{"compound": "Ba3Sn2", "space_group": "P43212, #96", "method": "DFT (r2SCAN)", "volume of the unit cell (Z = 4) [Å³]": 804.2}
{"compound": "MgCdSe2", "space_group": "R-3m, #166", "method": "DFT (r2SCAN)", "cell volume (hexagonal axes, 12 atoms) [Å³]": 261.5}
{"compound": "Sr2RuNbO6", "space_group": "I4/m, #87", "method": "MACE-MPA-0 (machine-learned potential)", "unit cell volume (Z = 2) [Å³]": 261.4}
{"compound": "MoNiB2", "space_group": "Pnma", "method": "MACE-MPA-0 (machine-learned potential)", "unit cell volume [Å³]": 146.3, "number of atoms in the cell": 16}